DFT results

[r2SCAN meta-GGA] (010) orthorhombic ordered Sr1.5Ca1.5Au2 surface in Amm2, No. 38, terminated by a half layer of Ca over Sr: outward relaxation of surface Ca atoms relative to the slab center = 0.01 Å
[r2SCAN meta-GGA] DyPdGa2 in Cmcm, (010) surface, ending in Dy over 2 Ga: outward relaxation of surface Dy atoms relative to the slab center = -0.12 Å
[r2SCAN meta-GGA] (001) monoclinic Ba4Cu2O7 surface in P21/c, No. 14, terminated by O over Ba, O and Cu: outward relaxation of surface O atoms relative to the slab center = -0.29 Å
[r2SCAN meta-GGA] (021) orthorhombic Y2Co3Si5 surface in Ibam, No. 72, terminated by Y2Co3Si5 over Y2Co3Si5: outward relaxation of surface Si atoms relative to the slab center = 0.08 Å, outward relaxation of surface Co atoms relative to the slab center = -0.21 Å, outward relaxation of surface Y atoms relative to the slab center = -0.04 Å
[r2SCAN meta-GGA] Al7S10 in R32, (10-10) surface, ending in S (out of Al3S) over half a plane of S, Al (out of AlS), AlS2, S, S (out of AlS), half a plane of S, 3 Al (out of Al3S) and S: outward relaxation of surface S atoms relative to the slab center = 0.12 Å
[r2SCAN meta-GGA] (001) orthorhombic Ba3Al2Sn2 surface in Immm, No. 71, terminated by Ba over Sn: outward relaxation of surface Ba atoms relative to the slab center = -0.02 Å
[r2SCAN meta-GGA] (010) orthorhombic Y7In3N2 surface in Cmmm, No. 65, terminated by Y over In: outward relaxation of surface Y atoms relative to the slab center = -0.02 Å
[r2SCAN meta-GGA] orthorhombic phosphorus nitride imide (PN2H) in P212121, No. 19, (001)-oriented surface, terminated by N over H: outward relaxation of surface N atoms relative to the slab center = 0.41 Å
[r2SCAN+U+rVV10] Mn(H2PO4)2·2H2O in P21/c, (11-1) surface, ending in H over half a plane of O, O, H, P, H, H2O, O, half a plane of O, H, H, O, O and O: outward relaxation of surface H atoms relative to the slab center = 0.26 Å
[r2SCAN meta-GGA] (010) orthorhombic Sr4Cu3Mn2O4S4 surface in Ibam, No. 72, terminated by a half layer of Cu2O2 over Sr2MnS2, CuO2, Sr2MnS2, Cu2O2 and Sr2MnS2: outward relaxation of surface Cu atoms relative to the slab center = -2.71 Å, outward relaxation of surface O atoms relative to the slab center = -0.34 Å
[r2SCAN meta-GGA] (110) tetragonal Ag2CuAsS4 surface in I-4, No. 82, terminated by a half layer of AgCu over S: outward relaxation of surface Cu atoms relative to the slab center = -0.96 Å, outward relaxation of surface Ag atoms relative to the slab center = -0.73 Å
[r2SCAN meta-GGA] cubic elemental tantalum (Ta) in Im-3m, No. 229, (211)-oriented surface, terminated by Ta over Ta: outward relaxation of surface Ta atoms relative to the slab center = -0.19 Å